Calculated properties

Co2Sn2Ge (Pmma, no. 51) was studied in DFT-r2SCAN, where its cell volume V equals 182.8 Å³ and its number of atoms in the cell equals 10. Within optB86b-vdW, LiN3 (C2/m) is found to have a cell volume V (8 atoms) of 85.52 Å³. Within rev-vdW-DF2, MoReS4 (P-6m2, no. 187) is found to have a cell volume V (6 atoms) of 106.0 Å³ and a volume per atom of 17.67 Å³. ordered PbGe0.75Sn0.25 (Pmm2, no. 25) was studied in DFT-PBEsol, where its cell volume V equals 269.6 Å³ and its number of atoms in the cell equals 8. InGaB2As3Sb (P1, no. 1) was studied in DFT-r2SCAN, where its cell volume V (16 atoms) equals 324.9 Å³. Within DFT-r2SCAN, Cs3Ta2Te6 (Cm) is found to have a cell volume V of 963.8 Å³ and a number of formula units Z of 2. GaAl2As3 (P3m1, no. 156) was studied in SevenNet-0+D3(BJ) (machine-learned potential), where its cell volume V (6 atoms) equals 136.8 Å³ and its volume per atom equals 22.80 Å³. Within DFT-r2SCAN, LaAu2Sn (Fm-3m, no. 225) is found to have a cell volume V of 377.1 Å³ and a number of atoms in the cell of 16. Within DFT-PBEsol, In2SnS (I-42d) is found to have a cell volume V of 488.6 Å³ and a number of formula units Z of 4. Within DFT-r2SCAN, Fe4NiSn4 (C2/m, no. 12) is found to have a cell volume V of 321.3 Å³ and a number of atoms in the cell of 18. wurtzite boron nitride was studied in DFT-r2SCAN, where its cell volume V (Z = 2) equals 23.66 Å³. Co4GeSi (P-6m2, no. 187) was studied in r2SCAN+rVV10, where its cell volume V equals 64.01 Å³, its number of formula units Z equals 1 and its volume per atom equals 10.67 Å³. Within DFT-r2SCAN, FePdN2 (I-42d, no. 122) is found to have a cell volume V of 176.1 Å³, a number of formula units Z of 4 and a volume per atom of 11.01 Å³. Pt4Be3 (I4_1/amd, no. 141) was studied in DFT-r2SCAN, where its cell volume V (28 atoms) equals 343.3 Å³ and its volume per atom equals 12.26 Å³. Within DFT-r2SCAN, TiMo6Mn (I4/mmm, no. 139) is found to have a cell volume V (Z = 2) of 243.7 Å³. TaCo4 (I4/m, no. 87) was studied in EAM (force field), where its cell volume V (10 atoms) equals 121.5 Å³. Nb3Ru6Co2Ni (Pmm2, no. 25) was studied in PET-OMat-S (machine-learned potential), where its cell volume V (Z = 1) equals 168.0 Å³ and its volume per atom equals 14.00 Å³. Within r2SCAN+U, CaFeO2 (P-421m) is found to have a cell volume V of 102.5 Å³, a number of atoms in the cell of 8 and a volume per atom of 12.81 Å³. Pd3C2O2 (P-31m) was studied in r2SCAN+rVV10, where its cell volume V (14 atoms) equals 214.8 Å³. Within DFT-r2SCAN, SrCa3Pd (Pm-3m, no. 221) is found to have a cell volume V (Z = 1) of 190.3 Å³. CuI (P21/m) was studied in r2SCAN+rVV10, where its cell volume V (4 atoms) equals 105.2 Å³. Within r2SCAN+rVV10, Ag2Pb2O3 (P-1, no. 2) is found to have a cell volume V of 257.0 Å³ and a number of formula units Z of 2. Within DFT-PBE, CsYbBr3 (P4/mbm) is found to have a cell volume V of 383.6 Å³, a number of formula units Z of 2 and a volume per atom of 38.36 Å³. BaPbWO5 (C2/m, no. 12) was studied in DFT-r2SCAN, where its cell volume V equals 562.2 Å³ and its number of atoms in the cell equals 32.